Computed values

r²SCAN+rVV10 gives Al4SiC4 (P63mc) a cell volume V (18 atoms) of 200.9 Å³.
PET-OMat-S (machine-learned potential) predicts that Na2CoS2 (Ibam) has a unit cell volume of 397.6 Å³ and a number of atoms in the cell of 20.
GGA-PBEsol gives Ti5Sb (Cmmm) a unit cell volume (Z = 2) of 205.2 Å³.
PET-OMat-S (machine-learned potential) gives YRuRh2C (P4/mmm) a cell volume (Z = 1) of 72.10 Å³.
r²SCAN gives Ti6Mo5Ni (Cmmm) a unit cell volume (Z = 2) of 366.2 Å³.
r²SCAN+rVV10 predicts that Ta2Pd3Se8 (Pbam) has a volume of the unit cell (26 atoms) of 582.7 Å³ and a volume per atom of 22.41 Å³.
B3PW91 gives CuCdHgAlSe4 (I-4) a cell volume (16 atoms) of 407.3 Å³ and a volume per atom of 25.45 Å³.
GGA-PBEsol predicts that Ba2ScTaO6 (P4/mmm) has a conventional cell volume of 138.1 Å³ and a number of formula units Z of 1.
GGA-PBE gives ordered Hf0.5Ti0.5Si2 (F222) a cell volume V of 367.9 Å³ and a number of atoms in the cell of 24.
GGA-PBEsol gives Hf3Pt (Cmcm) a cell volume V of 320.7 Å³ and a number of atoms in the cell of 16.
r²SCAN gives Y3S4 (I4/mmm) a unit cell volume (Z = 2) of 331.4 Å³.
r²SCAN+rVV10 gives Sr2MnScSe5 (Cmc21) a conventional cell volume (Z = 4) of 914.8 Å³.
PET-MAD-S 1.6 (machine-learned potential) gives orthorhombic tridymite (SiO2) (C2221) a unit cell volume (24 atoms) of 355.7 Å³.
HSEsol predicts that Cs2KSb3 (C2) has a unit cell volume of 541.7 Å³ and a number of atoms in the cell of 12.
rev-vdW-DF2 gives K2SnGeF6 (Pm) a conventional cell volume (10 atoms) of 193.3 Å³.
GGA-PBEsol predicts that Rh2Ir (P63/mmc) has a unit cell volume (Z = 2) of 82.20 Å³.
PBE+D3 gives HgCdSBr (Cmmm) a unit cell volume (Z = 8) of 863.4 Å³.
r²SCAN0 predicts that Na3AlF6 (P21/c) has a cell volume V of 226.0 Å³ and a number of atoms in the cell of 20.
SevenNet-l3i5 (machine-learned potential) gives corundum-type In2O3 a unit cell volume (hexagonal axes) of 398.2 Å³ and a number of atoms in the cell of 30.
r²SCAN gives Ba2MgIn4Al3 (P-4m2) a volume of the unit cell of 271.7 Å³, a number of formula units Z of 1 and a volume per atom of 27.17 Å³.
r²SCAN gives Er2Cu11Ga6 (R-3m) a unit cell volume (hexagonal axes, Z = 3) of 806.6 Å³.
SevenNet-l3i5 (machine-learned potential) gives ScAl6BSb8 (P3m1) a cell volume of 466.6 Å³ and a number of formula units Z of 1.
GGA-PBEsol gives ZnGe2O5 (P-1) a conventional cell volume (Z = 2) of 167.3 Å³ and a volume per atom of 10.45 Å³.
SevenNet-l3i5 (machine-learned potential) gives Sr2MgN2 (I4/mmm) a volume of the conventional unit cell (10 atoms) of 204.6 Å³.